[HSE06] sapphire (Al2O3), aluminum monovacancy adjacent to magnesium substituting for aluminum (remark: Mg_Al–v_Al(-4) may not be converged; Mg_Al–v_Al can rearrange into a lower defect; shallow levels aren't counted): q_min (most negative stable charge) = -4 e
[r2SCAN with HSE06 band edges] ZnInGaO4 [R3m], Li on Zn's site, in the growth that favours it most: defect formation energy with EF halfway between the VBM and CBM = 1.44 eV
[r2SCAN] Co9 La1 Sc2 [R-3m]: (ρλ)_max (worst transport axis) = 18.0 ×10⁻¹⁶ Ω m², spin polarisation of the current = 54 %
[r2SCAN+rVV10] Cl6 In1 Na2 Tb1 [R3]: energy offset between the first and second valence bands = 1.60 eV
[r2SCAN+rVV10 with HSE06 band edges] Ag1 Ga1 Se1 Te1 [Cc], gallium monovacancy, defect formation energy minimized over growth conditions (remark: further charges may be stable): defect formation energy with EF halfway between the VBM and CBM = 1.57 eV
[HSE06 with spin-orbit coupling where it matters, over all directions] BiMg2InO6 [R3]: electron effective mass = 0.36 m_e
[r2SCAN] Ag4 Au2 Pd3 [C2/m]: n(Pd 4d) per atom summed over filled states = 9.5, occupied Pd 4d band center relative to the Fermi level = -2.07 eV, n(Ag 4d) per atom summed over filled states = 9.9, occupied Ag 4d band center relative to the Fermi level = -4.45 eV, n(Au 5d) per atom summed over filled states = 9.8, occupied Au 5d band center relative to the Fermi level = -4.16 eV
[r2SCAN] Zn2AuInO4 [P63/mmc], (11-20) surface: valence band maximum below the vacuum level = 5.10 eV
[HSE06 with spin–orbit coupling] Na2AgAs [Cmcm]: intrinsic S at T = 600 K (DOS scattering model) = -744 μV K⁻¹, intrinsic S at T = 900 K (DOS scattering model) = -581 μV K⁻¹
[MACE-MPA-0 (machine-learned potential)] Co1 Fe1 Ti1 V1 [F-43m] (remark: without LO-TO splitting): top zone-centre optical mode = 258 cm^-1
[r2SCAN] O1 S1 Si2 Sr6 [C2/m]: atomic volume = 29.7 Å³/atom
[r2SCAN+rVV10] Mg1 Na2 Te4 Zr1 [P2/m]: ΔE_hull = 12 meV atom⁻¹, E_coh = 3.60 eV atom⁻¹, ρ_calc = 4.88 g/cc, heat of formation with spin-orbit effects included = -1.084 eV atom⁻¹
[DD-PBE0] Li1 Na1 S4 Ta2 [P-3m1]: calculated bandgap energy = 1.01 eV
[r2SCAN] Al1 Cu2 Ga1 Se4 [I-42m]: incompressibility = 72 GPa
[r2SCAN] Ca15 Ir4 Ni1 O24 [P2], 193Ir Mössbauer parameters: average Mössbauer isomer shift (IS) referenced to iridium metal = -0.73 mm/s
[r2SCAN+rVV10] Ba1 La5 Se8 [I-4]: net spin moment = 0.00 μB per atom